DFT results

| crystal | symmetry | case | theory | remark | result |
|---|---|---|---|---|---|
| V2RuRh | C2/m | - | r2SCAN meta-GGA | - | V/N 13.5 Å³ per atom |
| CdAlNO | #26 | - | GGA-PBEsol | - | lowest optical-branch frequency at the BZ center (negative for an imaginary mode) 67.46 1/cm; mean high-frequency relative permittivity 5.276; directionally averaged long-wavelength refractive index 2.297 |
| BaAg₂SiSe₃S | #1 | - | r2SCAN and r2SCAN+rVV10 | signs depend on the cell's orientation | electro-optic tensor element r62 1.04 pm/V; electro-optic tensor element r31 0.87 pm/V; electro-optic tensor element r12 0.79 pm/V; electro-optic tensor element r13 -0.77 pm/V; electro-optic tensor element r33 0.75 pm/V; electro-optic tensor element r61 0.55 pm/V |
| Ge₅Si₂C | #156 | +1.5% axial strain along [112̄0] at fixed cross-section | SevenNet-0 (machine-learned potential) | - | E(ε) − E(0) 1.191 meV atom⁻¹; applied uniaxial stress (σ > 0 for tension) 1.324 GPa |
| dolomite CaMg(CO₃)₂ | - | absolute temperature 600 K | r2SCAN meta-GGA | - | percentage ratio of third-order to harmonic forces under classical thermal sampling 18; percentage of the inverse lifetime of heat-carrying phonons due to four-phonon collisions 25; 100 × κC/(κP + κC) 17 |
| Fe₂Co₄AlSi | #166 | - | r2SCAN meta-GGA | - | V/N 11.1 Å³ per atom |
| LiZrSe2 | P-3m1 | - | DFT-LDA | without LO-TO splitting | maximum zone-center phonon frequency (no LO-TO splitting) 343 1/cm |
| AlPSe₂S₂ | #16 | - | r2SCAN+rVV10 | - | energy above hull (E_hull) 35 meV atom⁻¹; atomization energy per atom 3.69 eV atom⁻¹; ρ 2.86 g/cm3 |
| Y₆AsTe₅ | #12 | - | r2SCAN+rVV10 | - | 11 component of the elastic stiffness tensor in Voigt notation 108 GPa; 12 component of the elastic stiffness tensor in Voigt notation 38.6 GPa; 13 component of the elastic stiffness tensor in Voigt notation 51.9 GPa; 22 component of the elastic stiffness tensor in Voigt notation 106 GPa; 23 component of the elastic stiffness tensor in Voigt notation 53.7 GPa; 33 component of the elastic stiffness tensor in Voigt notation 91.8 GPa |
| Zn₂Ti₃O₈ | #212 | substitutional Dy impurity at the Zn site | r2SCAN with HSE06 band edges | further charges may be stable | emission bandwidth at 300 K for hole capture by a center of charge 0 0.61 eV |
| CaScAu4Ga2 | R-3m | - | r2SCAN meta-GGA | - | 4p orbital population per Ga atom (occupied states) 2.7; occupied Ga 4p band center relative to the Fermi level -3.34 eV |
| NbV₃Mo₂ | #123 | - | r2SCAN meta-GGA | - | avg. Bader charge (Nb) -0.07 e; avg. Bader charge (V) 0.49 e; avg. Bader charge (Mo) -0.70 e |
| Pb₂SICl | #156 | - | HSE06 hybrid DFT | - | computed Eg 2.40 eV |
| MoPt2Si3 | Pmc21 | - | PBEsol+DMFT | - | maximum long-time d-shell magnetic moment in the paramagnetic phase 0.062 μB; max. d-shell μ_inst 1.678 μB |
| stannite Cu2ZnSiS4 | I-42m | Si vacancy | HSE06 hybrid DFT | - | trap level Et − Ev (-3/-4) 2.19 eV; trap depth Ec − Et (-3/-4) 0.35 eV |
| monolayer ZrS2 on IrO2(110) | - | - | r2SCAN+rVV10 | - | rigid work of separation 0.389 J/m2; sheet-to-surface distance 2.264 angstrom; WF of the contact 6.039 eV; vacuum level shift on adding the 2D layer -0.135 eV |
| Bi₄Se₃O₄ | #38 | - | HSE06 hybrid DFT | doubtful | direction-averaged hole mass mh (harmonic mean) 0.437 m₀ |
| Sr2Sb | P4/nmm | - | HSE06 hybrid DFT | - | computed minimum direct energy gap 0.69 eV |
| w-BAs | - | absolute temperature 600 K | r2SCAN meta-GGA | - | cutoff frequency for 50% of the phonon heat transport in 100 nm grains 191 1/cm; cutoff frequency for 90% of the phonon heat transport in 100 nm grains 262 1/cm |
| Pd₂Ni₃In₃ | #189 | - | PBEsol+DMFT | - | maximum long-time d-shell magnetic moment in the paramagnetic phase 0.111 μB; max. d-shell μ_inst 0.972 μB; mass enhancement factor 1.410 |
| Hf₅Os₄Co | #123 | - | MACE-MPA-0 (machine-learned potential) | without LO-TO splitting | maximum zone-center phonon frequency (no LO-TO splitting) 196 1/cm |
| IrSbS0.5Te0.5 | P213 | random alloy | HSE06 hybrid DFT | - | computed Eg 1.67 eV |
| Bi₃TeCl₇ | #156 | - | r2SCAN+rVV10 shifted to the HSE06 gap | - | static refractive index n(0) 2.28; high-frequency dielectric constant 5.18; refractive index n (λ = 589 nm) 2.43; birefringence in the long-wavelength limit 0.072; birefringence at 589 nm 0.095; Abbe's number 11 |
| 3R-Ta₂CS₂ | - | - | r2SCAN+rVV10 | - | first-neighbor distance r(Ta–C) 2.23 angstrom; first-neighbor distance r(Ta–S) 2.48 angstrom |